Simulation summary

compound	symmetry	case	theory	remark	substitutional energy [eV]
As2Cu4Sr	#166	sulfur replacing arsenic, 1 in 8	PBE	-	-0.18
MoReS2Te2	Imm2	In substituting for Re, 1 in 4	r²SCAN	-	1.14
TaWSe4	P-6m2	Nb substituting for Ta, 1 in 4	r2SCAN+rVV10	doubtful: it includes the strain energy of another functional's geometry	-0.13
FeSi-type AlPt	-	tin replacing aluminum, 1 in 16	r²SCAN	-	1.85
B2 IrAl	Pm-3m	Zn substituting for Al, 1 in 16	LAK	doubtful: it includes the strain energy of another functional's geometry	0.90
C5Ti8	#166	fluorine replacing carbon (site 3 of 3), 1 in 10	SevenNet-l3i5 (machine-learned potential)	-	-1.82
B2 ruthenium aluminide	#221	arsenic replacing aluminum, 1 in 16	r2SCAN+rVV10	doubtful: it includes the strain energy of another functional's geometry	0.50
ordered ZnSe0.4Te0.6	#22	arsenic replacing tellurium (site 1 of 2), 1 in 9	PET-MAD-S 1.6 (machine-learned potential)	-	1.02
CuPt-ordered InGaSb2	R3m	Pb substituting for In, 1 in 7	vdW-DF-cx	doubtful: it includes the strain energy of another functional's geometry	0.72
ReSiTi	#157	molybdenum replacing rhenium, 1 in 9	r²SCAN	-	0.56
S2Se2TaW	#156	arsenic replacing sulfur (next to 3 Ta), 1 in 8	PBE+D3(BJ)	-	2.30
BiS2Sb3Te4	#8	nitrogen replacing sulfur (next to 3 Bi), 1 in 6	LDA	doubtful: it includes the strain energy of another functional's geometry	2.58
ordered Ge0.75Si0.25	#160	antimony replacing germanium (next to 1 Ge and 3 Si), 1 in 21	PBEsol	doubtful	0.95
shandite-type Pb2Rh3Se2	-	aluminum replacing lead (6-fold site), 1 in 8	r²SCAN	-	-0.35
CHf2N2Ti	#156	chlorine replacing carbon, 1 in 4	optB88-vdW	doubtful: it includes the strain energy of another functional's geometry	2.02
zinc-blende CuCl	F-43m	Br substituting for Cl, 1 in 16	MACE-MPA-0 (machine-learned potential)	-	0.25
ordered Al0.75Ga0.25N	#221	titanium replacing gallium, 1 in 4	PBE	doubtful: it includes the strain energy of another functional's geometry	-1.80
GeSb2Te4 (GST124)	#160	lead replacing antimony (site 2 of 2), 1 in 8	r²SCAN	doubtful: it includes the strain energy of another functional's geometry	-0.62
ordered Sn0.125Ge0.125Si0.75	#111	bismuth replacing tin, 1 in 4	SevenNet-0 (machine-learned potential)	-	0.70
In2SbBi	-	Ge substituting for Bi (site 2 of 3) in a sheet, 1 in 6	PBEsol	-	0.69
BiSbSe2Te	#160	bromine replacing tellurium, 1 in 7	PBE+D3(BJ)	-	-0.11
GaAlP2	R3m	N substituting for P (next to 3 Al and 1 P), 1 in 14	PBE	-	0.25
GaAl4As5	Cm	Si substituting for As (next to 3 Al and 1 Ga), 1 in 15	PBE+D3(BJ)	doubtful: it includes the strain energy of another functional's geometry	1.87
ordered WS1.5Se0.5	#156	tellurium replacing sulfur (site 3 of 3), 1 in 12	optB88-vdW	doubtful: it includes the strain energy of another functional's geometry	1.80